First-principles data

r²SCAN predicts that Y2CoGa8 in P4/mmm has a resistivity × MFP, worst axis of 30.3 ×10⁻¹⁶ Ω m². r²SCAN predicts that Sr2NiAuAs2 in P-6m2 has a resistivity × MFP, worst axis of 268 ×10⁻¹⁶ Ω m². WC predicts that tetragonal Sr<sub>8</sub>Ag in I4/mmm has a DOS within ~0.2 eV of E<sub>F</sub> of 0.901 states/eV per atom. r²SCAN gives monoclinic NiTi<sub>4</sub>S<sub>8</sub> in C2/m a maximum spin moment within an atomic sphere of 0.97 Bohr magnetons. r2SCAN+U gives NiTi4(PO4)6 in R-3 an elastic stiffness C15 of -3.4 GPa. r²SCAN predicts that tetragonal Ni<sub>3</sub>CuZn<sub>4</sub> in I4/mmm has a resistivity × MFP, worst axis of 11.8 ×10⁻¹⁶ Ω m². r²SCAN gives tetragonal K<sub>4</sub>OsO<sub>4</sub> in I4/m a mean Bader atomic volume of potassium of 19.3 Å3, a mean Bader atomic volume of osmium of 21.7 Å3 and a mean Bader atomic volume of oxygen of 16.0 Å3. r²SCAN gives GdAu2 in I4/mmm a bare intraband plasma frequency ħω_p of 4.64 eV, an energy of the lowest plasmon mode of 11.78 eV, a solar-weighted absorptance of an optically thick sample of 47 %, a fraction of daylight transmitted by a 10-nm-thick film of 30 % and an average interband dielectric loss factor ε″ over the 800–2500 nm band of 18. r2SCAN+rVV10 shifted to the HSE06 gap predicts that C12H17NO3S in P-1 has a refractive index at 589 nm in a direction 55° from the b axis of 1.56, a refractive index at 589 nm for light polarized at 21° to a of 1.75 and an index of refraction at 589 nm for light polarized 31° from the c-axis of 1.80. PBEsol gives MgY4Se7 in Cm (+1% uniaxial strain along [010]) (remark: doubtful) a one-third of the trace of the high-frequency dielectric tensor of 8.594 and an orientationally averaged refractive index in the long-wavelength limit of 2.932. PBEsol+DMFT at 600 K with a fixed double counting gives tetragonal Ca<sub>2</sub>La<sub>2</sub>NiTi<sub>2</sub>N<sub>6</sub> in I4/mmm (double counting: fixed, bands: pbesol, kelvin: 600) a DMFT magnetic-ion character of the band-edge states (lesser of the two edge values, 0 if there is no gap or a broad band defines it) of 0.00 %. r2SCAN+rVV10 with HSE06 band edges predicts that a Rh(111)/rock salt-structured SrO(001) stack has a Schottky barrier Φ<sub>n</sub> of 2.46 eV.